- AuAg2Zn (I-4m2): r²SCAN unit-cell volume (8 atoms) 132.1 Å³
- B₂MoO₆ (Pmn2₁): r2SCAN+U+rVV10 cell volume V 205.2 Å³, number of formula units Z 2
- GeNiPdSi (Pmn2₁): PET-OMat-S (machine-learned potential) volume of the conventional unit cell (8 atoms) 115.4 Å³, volume per atom 14.43 Å³
- Co₃Sc₂Ta (P4/mmm): PBEsol volume of the conventional unit cell 87.24 Å³, number of formula units Z 1
- GdCu8Cd3InGe3Te4Se12 (Pm): r2SCAN+rVV10 cell volume V 777.0 Å³, number of atoms in the cell 32
- CdHg₃Te₄ (P4̄3m): PET-OMAD-S (machine-learned potential) cell volume V 276.4 Å³, number of formula units Z 1, volume per atom 34.55 Å³
- MgO₅Zn₄ (C2/m): MACE-MPA-0+D3(BJ) (machine-learned potential) volume of the unit cell 196.8 Å³, number of formula units Z 2, volume per atom 9.839 Å³
- β-O₄TeV (P2₁/c): r2SCAN+U cell volume V (Z = 4) 325.2 Å³
- ordered Ba₀.₅Sr₀.₅RuO₃ (P6₃/mmc): PET-OMAD-S (machine-learned potential) unit cell volume 256.7 Å³, number of atoms in the cell 20, volume per atom 12.83 Å³
- AlFe₄In₅Mn₂ (I4/mmm): MACE-MPA-0 (machine-learned potential) unit cell volume 391.8 Å³, number of formula units Z 2
- S₂Se₆TaW₃ (P3m1): rev-vdW-DF2 unit cell volume 245.9 Å³, number of atoms in the cell 12
- GaMg₂N₄P (Pmn2₁): r2SCAN+rVV10 conventional cell volume 174.7 Å³, number of atoms in the cell 16, volume per atom 10.92 Å³
- Ag₁₄InLi (I4/mmm): r²SCAN unit-cell volume (Z = 2) 556.2 Å³
- Al₃Nb₅ (Cmmm): PBEsol volume of the conventional unit cell (16 atoms) 268.0 Å³, volume per atom 16.75 Å³
- Ge₅Si₉ (Imm2): PBEsol volume of the conventional unit cell 586.4 Å³, number of formula units Z 2
- Fe2Co (P-3m1): PBEsol unit-cell volume 33.06 Å³, number of formula units Z 1
- AgLuMo₂O₈ (P3̄m1): r2SCAN+SOC unit-cell volume 196.5 Å³, number of atoms in the cell 12
- scheelite-type O₄RbRe: r2SCAN+rVV10 conventional cell volume 433.4 Å³, number of atoms in the cell 24
- C₃Ca₂ (Pnnm): PET-MAD-S 1.6 (machine-learned potential) cell volume V 169.4 Å³, number of formula units Z 2
- HfMnZn (Ama2): PET-OMat-S (machine-learned potential) volume of the conventional unit cell 363.5 Å³, number of formula units Z 8, volume per atom 15.15 Å³
- BaFe₂Te₃ (Cmcm): LDA volume of the unit cell (24 atoms) 625.7 Å³
- CrVO4-type InO₄P (Cmcm): optB86b-vdW (remark: doubtful: it relaxed to a cell whose proportions differ from the given one's by over 8%) cell volume V (Z = 4) 277.2 Å³
- Ba₂N₃Nb (C2/c): r2SCAN+rVV10 unit cell volume (48 atoms) 953.3 Å³
- NaCd3 (Fm-3m): MACE-MPA-0 (machine-learned potential) conventional cell volume 373.1 Å³, number of atoms in the cell 16
- Cs2AuSb (Cmcm): LAK cell volume 718.8 Å³, number of atoms in the cell 16
- ordered In₀.₄Al₀.₆As₀.₂Sb₀.₈ (R3m): HISS unit cell volume (hexagonal axes, 30 atoms) 892.8 Å³
- MnP-type GePt: PBE conventional cell volume (Z = 4) 135.0 Å³
- Cu₄GeZn (P1̄): PBEsol unit-cell volume 74.76 Å³, number of formula units Z 1
- O₂STh₂ (P3̄m1): r²SCAN unit cell volume (Z = 3) 273.4 Å³, volume per atom 18.23 Å³
- BrCs₂F₂H (C2/m): r2SCAN+rVV10 unit-cell volume 287.8 Å³, number of atoms in the cell 12
- α-PbO2-type SnO2 (Pbcn): PBEsol cell volume (12 atoms) 143.2 Å³, volume per atom 11.93 Å³
- GeO₄Ti (Cmmm): SCAN+rVV10 unit cell volume (Z = 2) 118.3 Å³, volume per atom 9.858 Å³